* trigonal TiW2CN2 in P3m1, #156: PBEsol+DMFT electronic heat capacity coefficient γ 6.144 mJ/(mol K²)
* Ti5Si4 in P41212: r2SCAN, quasi-harmonic to first order, at constant pressure, with the electrons' part, if any heat capacity at constant pressure at 300 K by r2SCAN 198.0 J/(mol K)
* Ag2GaBS4 in I-4: self-consistent phonons (a learned potential corrected by r2SCAN, on DFT's structure as the potential relaxed it when warm) vibrational entropy at 300 K by SCPH in a potential corrected to r2SCAN 239.2 J/(mol K), vibrational free energy at 300 K by SCPH in a potential corrected to r2SCAN -3.1 meV per atom, volume at 300 K by SCPH in a potential corrected to r2SCAN 18.96 Å³ per atom, anharmonicity σ at 300 K by SCPH in a potential corrected to r2SCAN 0.263
* tetragonal InAlSb2 in P-4m2, #115: first-order quasi-harmonic phonons in HSE06 (with r2SCAN's k-mesh correction) Reuss bulk modulus at 300 K by HSE06 48.9 GPa, mean linear thermal expansion from 300 to 1000 K by HSE06 5.6 10⁻⁶/K, mean linear thermal expansion at 300 K by HSE06 5.1 10⁻⁶/K, mean Grüneisen parameter at 300 K by HSE06 0.63, heat capacity at constant pressure at 300 K by HSE06 94.0 J/(mol K), thermal pressure coefficient at 300 K by HSE06 0.76 MPa/K
* rhombohedral Fe2PtMn3Ni2 in R3m, #160: PBEsol+DMFT electronic heat capacity coefficient γ 65.496 mJ/(mol K²)
* tetragonal Fe3B2 in P4/mbm, #127: DFT-r2SCAN isochoric heat capacity (50 K) 6.0 J/(mol K), isochoric heat capacity (100 K) 32.5 J/(mol K), isochoric heat capacity (200 K) 74.5 J/(mol K), isochoric heat capacity (298 K) 95.5 J/(mol K), isochoric heat capacity (600 K) 116.0 J/(mol K), isochoric heat capacity (1000 K) 121.5 J/(mol K)
* monoclinic Ca3CoC4 in C2/m, #12, +1% biaxial strain in the (100) plane, other dimensions held: PBEsol+DMFT electronic heat capacity coefficient γ 19.656 mJ/(mol K²)
* orthorhombic Ca2Pd3As5 in Ibam, #72: DFT-r2SCAN energy above hull 116 meV/atom, cohesive energy 3.74 eV/atom, states at Fermi level 0.40 per eV per atom, unenhanced Sommerfeld coefficient 9.5 mJ/(mol K²), density 6.49 g/cm³
* trigonal Ti3Pd4In2 in P-3m1, #164, (0001) surface, 8.5 Å film: PBEsol+DMFT electronic heat capacity coefficient γ 29.187 mJ/(mol K²)
* tetragonal NpIr2Si2 in P4/nmm, #129: DFT-r2SCAN cohesive energy 6.62 eV/atom, states at Fermi level 0.49 per eV per atom, unenhanced Sommerfeld coefficient 5.80 mJ/(mol K²), density 13.32 g/cm³, formation energy with spin-orbit coupling -1.006 eV/atom
* tetragonal Ba3PtO5 in P4/mbm, #127: DFT-r2SCAN energy above hull 88 meV/atom, cohesive energy 5.06 eV/atom, states at Fermi level 0.74 per eV per atom, unenhanced Sommerfeld coefficient 15.75 mJ/(mol K²), density 7.08 g/cm³, formation energy with spin-orbit coupling -2.181 eV/atom
* cubic Ti6Ga2C in Fm-3m, #225: DFT-r2SCAN energy above hull 65 meV/atom, cohesive energy 5.11 eV/atom, states at Fermi level 0.92 per eV per atom, unenhanced Sommerfeld coefficient 19.53 mJ/(mol K²), density 5.34 g/cm³
* L21 TiFe2Ga, +0.75% biaxial strain in the (001) plane: PBEsol+DMFT electronic heat capacity coefficient γ 25.092 mJ/(mol K²)
* cubic TiCo in Pm-3m, #221, +2% biaxial strain in the (110) plane: PBEsol+DMFT electronic heat capacity coefficient γ 9.850 mJ/(mol K²)
* Ba2Rh2Zn in R-3m: PBEsol+DMFT electronic heat capacity coefficient γ 9.640 mJ/(mol K²)
* orthorhombic CaAl2S4 (calcium thioaluminate) in Cccm, #66: DFT-r2SCAN isochoric heat capacity (50 K) 31.5 J/(mol K), isochoric heat capacity (100 K) 78.4 J/(mol K), isochoric heat capacity (200 K) 129.5 J/(mol K), isochoric heat capacity (298 K) 150.5 J/(mol K), isochoric heat capacity (600 K) 168.0 J/(mol K), isochoric heat capacity (1000 K) 172.2 J/(mol K)
* monoclinic MnSnSe4 in P2/m, #10: r2SCAN+rVV10 isochoric heat capacity (50 K) 49.8 J/(mol K), isochoric heat capacity (100 K) 102.0 J/(mol K), isochoric heat capacity (200 K) 134.4 J/(mol K), isochoric heat capacity (298 K) 142.2 J/(mol K), isochoric heat capacity (600 K) 147.6 J/(mol K), isochoric heat capacity (1000 K) 148.8 J/(mol K)
* MgZn2BeO4 in I-42m: DFT-r2SCAN isochoric heat capacity (50 K) 16.8 J/(mol K), isochoric heat capacity (100 K) 48.8 J/(mol K), isochoric heat capacity (200 K) 105.6 J/(mol K), isochoric heat capacity (298 K) 142.4 J/(mol K), isochoric heat capacity (600 K) 181.6 J/(mol K), isochoric heat capacity (1000 K) 192.8 J/(mol K)
* hexagonal La3In3AlGe2 in P-62m, #189: DFT-r2SCAN energy above hull 75 meV/atom, cohesive energy 4.05 eV/atom, states at Fermi level 0.38 per eV per atom, unenhanced Sommerfeld coefficient 8.01 mJ/(mol K²), density 6.76 g/cm³
* tetragonal TbCr4Al8 in I4/mmm, #139: DFT-r2SCAN vibrational entropy (50 K) 14 J/(mol K), vibrational entropy (100 K) 75 J/(mol K), vibrational entropy (200 K) 216 J/(mol K), vibrational entropy (298 K) 325 J/(mol K), vibrational entropy (600 K) 538 J/(mol K), vibrational entropy (1000 K) 701 J/(mol K)
* rhombohedral LaScO3 (lanthanum scandate) in R3c, #161: DFT-PBEsol lowest optical phonon at the zone centre (negative if imaginary) 86.65 cm⁻¹, mean linear thermal expansion coefficient at 300 K 0.557 10⁻⁶/K, mean Grüneisen parameter at 300 K 0.084, heat capacity at constant pressure at 300 K 101.65 J/(mol K), entropy at 298.15 K 112.10 J/(mol K)
* orthorhombic Ti2Pd3 in Cmcm, #63: DFT-r2SCAN isochoric heat capacity (50 K) 39.5 J/(mol K), isochoric heat capacity (100 K) 83.5 J/(mol K), isochoric heat capacity (200 K) 111.5 J/(mol K), isochoric heat capacity (298 K) 118.5 J/(mol K), isochoric heat capacity (600 K) 123.0 J/(mol K), isochoric heat capacity (1000 K) 124.0 J/(mol K)
* rhombohedral Cu3TaTe3S in R3m, #160: a learned potential, harmonic, on a structure that the potential relaxed and DFT didn't ratio of the lowest phonon gap's upper edge to its lower (1 if there is no gap) by a learned potential 1.16, zero-point energy by a learned potential 28.1 meV per atom, vibrational entropy at 298 K by a learned potential 301.6 J/(mol K)
* rhombohedral K4LiPa3Se8 in R-3m, #166: r2SCAN+rVV10 energy above hull 34 meV/atom, cohesive energy 4.56 eV/atom, states at Fermi level 0.41 per eV per atom, unenhanced Sommerfeld coefficient 15.5 mJ/(mol K²), density 5.33 g/cm³, formation energy with spin-orbit coupling -1.591 eV/atom